{"formula": "cubic AlGa3P4", "sg": "P-43m", "xc": "PBE", "cell volume V [Å³]": 166.8, "number of formula units Z": 1}
{"formula": "trigonal Hf2TaNbS8", "sg": "P3m1", "xc": "vdW-DF2", "unit cell volume [Å³]": 276.9, "number of formula units Z": 1}
{"formula": "trigonal EuTa2S6", "sg": "P-31m", "xc": "r2SCAN", "conventional cell volume [Å³]": 217.2, "number of atoms in the cell": 9}
{"formula": "cubic TaRuPt4", "sg": "F-43m", "xc": "r2SCAN", "unit cell volume [Å³]": 387.2, "number of formula units Z": 4}